Computed values

| formula | symmetry | system | theory | remark | result |
|---|---|---|---|---|---|
| LiTl2InF6 | Fm-3m | - | r²SCAN | - | distance to the next valence band 0.00 eV |
| francium niobium sulfide (FrNbS4) | C2/c | - | r²SCAN+rVV10 | - | nearest neighbours (S–S) 2.06 Å; nearest neighbours (Nb–S) 2.35 Å; nearest neighbours (Fr–S) 3.57 Å |
| MoOSeCl7 | P-1 | - | HSE06 | - | sizes of the largest moments within atomic spheres (Mo) 0.37 μB |
| AgCNH2S2 | I-42d | - | r²SCAN shifted to the HSE06 gap | - | refractive index at 589 nm (across c) 2.40; refractive index at 589 nm (along c) 2.27 |
| TlBiSnBr6 | P42nm | - | r²SCAN+rVV10 | - | mean Bader basin volume (Tl) 31.9 Å³; mean Bader basin volume (Bi) 22.3 Å³; mean Bader basin volume (Sn) 23.5 Å³; mean Bader basin volume (Br) 41.0 Å³ |
| AgZnAl6 | Amm2 | - | r²SCAN | - | formation energy 0.04 eV/atom |
| ScGa2 intermetallic | Imma | (001) face, terminated by 2 Ga, with Sc beneath | r²SCAN | - | outer atoms move out from slab middle (Ga) -0.04 Å |
| CuAgGa4 | P4/mmm | - | r²SCAN | - | absorption of a small sphere in water (400 to 700 nm) 7.5 μm²/μm³; absorption of a small sphere in water (700 to 1350 nm) 2.9 μm²/μm³ |
| magnesium cadmium tantalum oxide (Mg7CdTa16O48) | Fmmm | (010) face | r²SCAN | - | surface energy 1.24 J/m2 |
| amorphous Zn59Si21W20 oxide | - | - | r²SCAN+rVV10 | a learned potential made the glass; this method failed its lab check; its conductivities tend to be low | Allen-Feldman thermal conductivity at 300 K 0.587 W/(m K); thermal diffusivity at 300 K 0.255 mm²/s |
| AlSiP | P3m1 | at 600 K | r²SCAN | - | frequency below which heat is carried in 100 nm grains (50%) 147 cm-1; frequency below which heat is carried in 100 nm grains (90%) 265 cm-1 |
| In3GaSbPAs2 | Cm | - | PET-MAD-S 1.6 (machine-learned potential) | - | lowest optical phonon at the zone centre (negative if imaginary) 42.47 cm⁻¹ |
| TlCaO2Br | P2_1/m | - | HSE06 | - | calculated band gap 2.81 eV |
| zinc titanium nitride | P3m1 | - | HSE06 | - | volume 10.5 Å³/atom |
| Pd5Tl3 intermetallic | Cmcm | - | r²SCAN | - | density 12.92 g/cm³; energy above competing phases 11 meV/atom; cohesive energy 3.60 eV/atom; states at Fermi level 0.35 per eV per atom |
| Sr2ThSi2O8 | R-3m | - | r²SCAN | - | electronic permittivity 3.54 |
| americium(II) iodide | P2_1/c | - | r²SCAN+rVV10 | - | bulk modulus 20 GPa |
| As2Ga2S3Te3 | R3m | - | LDA | doubtful: the average over energy may be far from the value at the Fermi level itself, and can even change the other way | density of states within about 0.2 eV of the Fermi level 0.156 states/eV per atom |
| NaCl-type potassium hydride | - | - | r²SCAN | - | electron Frohlich coupling 2.17; electron polaron binding 221 meV; electron polaron mass 0.84 m_e; hole Frohlich coupling 4.66; hole polaron binding 494 meV; mean longitudinal polar phonon 99 meV |
| ScAgGa2 | P4/mmm | - | r²SCAN | - | electrons per atom (filled shells, Sc 3d) 2.0; band centre from the Fermi level (filled shells, Sc 3d) -1.79 eV; electrons per atom (filled shells, Ag 4d) 9.7; band centre from the Fermi level (filled shells, Ag 4d) -5.23 eV; electrons per atom (filled shells, Ga 4s) 1.2; band centre from the Fermi level (filled shells, Ga 4s) -6.14 eV |
| AlB3As4 | R3m | - | HLE17 | - | calculated smallest direct gap 1.110 eV |
| Sr3O(CO4) | I4/mcm | conduction electrons | r²SCAN + spin-orbit coupling | - | highest power factor over relaxation time (300 K) 27 ×10¹⁰ W/(m K² s); highest power factor over relaxation time (600 K) 45 ×10¹⁰ W/(m K² s); highest power factor over relaxation time (900 K) 50 ×10¹⁰ W/(m K² s) |
| K2Cu2USe4 | C2/m | - | r²SCAN+rVV10 | - | mean Bader charge (K) 0.80 e; mean Bader charge (Cu) 0.35 e; mean Bader charge (U) 1.92 e; mean Bader charge (Se) -1.06 e |
| AlAs | - | Cl migration by the interstitial mechanism, zinc-blende, charge +1 | HSE06 | not checked against measurements | migration barrier (in all three dimensions) 1.29 eV |
| SrBiO(AsO4) | P-1 | - | r²SCAN | - | shear modulus 28.2 GPa; Young's modulus 69.2 GPa; Poisson ratio 0.23; density 5.94 g/cm³; hydrostatic bulk modulus 38.6 GPa; universal anisotropy index 2.5 |
| Ti2CoSi2 | P4/mbm | - | r²SCAN | - | density 5.152 g/cm³; mean distance to the nearest neighbour 2.373 Å; lattice constant a 5.897 Å; lattice constant c 3.909 Å; mean distance from the Co site to its 4 nearest neighbours 2.269 Å |
| ruthenium bismuth iodide (RuBi4I2) | I4/m | at 600 K | r²SCAN+rVV10 | - | frequency below which heat is carried (50%) 18 cm-1; frequency below which heat is carried (90%) 118 cm-1 |
| HoOF | R-3m | at 600 K | r²SCAN | - | frequency below which heat is carried (50%) 71 cm-1; frequency below which heat is carried (90%) 215 cm-1 |
| copper rhodium oxide (CuRh2O4) | I4_1/amd | - | r²SCAN | - | field gradient Vzz (Cu) -9.73 ×10²¹ V/m²; field gradient's asymmetry (Cu) 0.00; quadrupole coupling size (Cu) 51.7 MHz; highest NQR line (Cu) 25.9 MHz; field gradient Vzz (Rh) 3.50 ×10²¹ V/m²; field gradient's asymmetry (Rh) 0.65 |
| InAl2NAs2 | P3m1 | -1.5% biaxial strain in the (0001) plane | rMS-RPBEl | - | energy relative to the unstrained cell 5.401 meV/atom; mean in-plane stress, positive in tension -2.708 GPa |
| platinum cadmium boride (Pt2CdB) | P-3m1 | - | vdW-DF-cx | - | calculated band gap 0.00 eV |
| HgIn4Te2Se (001) surface | P2/m | terminated by half a plane of HgTe, with 2 In beneath | r²SCAN+rVV10 | - | surface energy 0.55 J/m2 |